## AcPdPt2Ga2 (space group P-3m1, #164)
r2SCAN results
plasma energy: 4.68 eV
root-mean-square Fermi velocity: 6.76 ×10⁵ m/s
product of resistivity and mean free path: 16.9 ×10⁻¹⁶ Ω m²
minimum unscreened plasma frequency: 2.78 eV
largest intraband plasma frequency: 5.38 eV
product of bulk resistivity and mean free path (ρ_0λ) along the optimal axis: 13.3 ×10⁻¹⁶ Ω m²

## SnSb (space group Cmcm)
r2SCAN+rVV10 results
plasma energy: 7.07 eV
root-mean-square Fermi velocity: 12.6 ×10⁵ m/s
product of resistivity and mean free path: 13.1 ×10⁻¹⁶ Ω m²
minimum unscreened plasma frequency: 2.58 eV
largest intraband plasma frequency: 8.99 eV
product of bulk resistivity and mean free path (ρ_0λ) along the optimal axis: 9.17 ×10⁻¹⁶ Ω m²

## YFeGa4 (space group P21/m)
r2SCAN results
plasma energy: 2.24 eV
root-mean-square Fermi velocity: 3.35 ×10⁵ m/s
product of resistivity and mean free path: 35.8 ×10⁻¹⁶ Ω m²
minimum unscreened plasma frequency: 1.90 eV
largest intraband plasma frequency: 2.39 eV
product of bulk resistivity and mean free path (ρ_0λ) along the optimal axis: 29.1 ×10⁻¹⁶ Ω m²

## FeNi5Pd6 (space group P2/m, #10)
r2SCAN results
plasma energy: 5.54 eV
root-mean-square Fermi velocity: 3.95 ×10⁵ m/s
product of resistivity and mean free path: 9.50 ×10⁻¹⁶ Ω m²
minimum unscreened plasma frequency: 5.41 eV
largest intraband plasma frequency: 5.63 eV
product of bulk resistivity and mean free path (ρ_0λ) along the optimal axis: 8.83 ×10⁻¹⁶ Ω m²